{"compound": "Ag2HgI4", "space_group": "I-42m", "method": "HISS", "volume of the conventional unit cell (Z = 2) [Å³]": 549.9}
{"compound": "CoV2Hf", "space_group": "Cm, no. 8", "method": "r2SCAN meta-GGA", "unit cell volume (Z = 10) [Å³]": 582.4}
{"compound": "ordered Hf0.5Zr0.5Ni", "space_group": "Amm2, no. 38", "method": "r2SCAN meta-GGA", "unit-cell volume [Å³]": 130.1, "number of atoms in the cell": 8, "volume per atom [Å³]": 16.26}
{"compound": "La2BiO2", "space_group": "I4/mmm", "method": "r2SCAN meta-GGA", "cell volume V [Å³]": 236.7, "number of formula units Z": 2}
{"compound": "HCoO2", "space_group": "Pnnm, no. 58", "method": "r2SCAN meta-GGA", "unit cell volume (Z = 2) [Å³]": 54.17}
{"compound": "Ag8SiS6", "space_group": "Pna21", "method": "PBE+D3", "remark": "it relaxed far from the starting structure", "conventional cell volume (60 atoms) [Å³]": 1144, "volume per atom [Å³]": 19.07}
{"compound": "Cu4CoIrMoW", "space_group": "Amm2, no. 38", "method": "PET-OMat-S (machine-learned potential)", "cell volume [Å³]": 211.1, "number of atoms in the cell": 16}
{"compound": "Tl3GaCl5", "space_group": "P-3", "method": "GGA-PBE", "cell volume V [Å³]": 616.3, "number of atoms in the cell": 18}
{"compound": "ZnAgCuPt", "space_group": "P4mm, no. 99", "method": "GGA-PBEsol", "unit-cell volume (4 atoms) [Å³]": 55.97, "volume per atom [Å³]": 13.99}
{"compound": "MnRb2Se2", "space_group": "Ibam, no. 72", "method": "SevenNet-l3i5 (machine-learned potential)", "unit cell volume (20 atoms) [Å³]": 691.3}
{"compound": "TiTaWPt", "space_group": "P4mm", "method": "GGA-PBEsol", "cell volume (Z = 1) [Å³]": 63.74, "volume per atom [Å³]": 15.94}
{"compound": "Ga2PtCoO6", "space_group": "Pbam, no. 55", "method": "r2SCAN+U", "cell volume [Å³]": 428.0, "number of formula units Z": 4}
{"compound": "SbAsSe", "space_group": "P4/nmm, no. 129", "method": "mBEEF", "cell volume V (6 atoms) [Å³]": 135.5}
{"compound": "GaAlFe6Ge4", "space_group": "Immm, no. 71", "method": "HISS", "remark": "doubtful", "cell volume [Å³]": 374.8, "number of formula units Z": 2, "volume per atom [Å³]": 15.62}
{"compound": "PbK", "space_group": "P4/mmm, no. 123", "method": "GGA-PBE", "unit-cell volume [Å³]": 72.39, "number of formula units Z": 1, "volume per atom [Å³]": 36.20}
{"compound": "Mn8Ca3SrO16", "space_group": "Pmn21, no. 31", "method": "r2SCAN+U", "volume of the unit cell [Å³]": 619.4, "number of formula units Z": 2}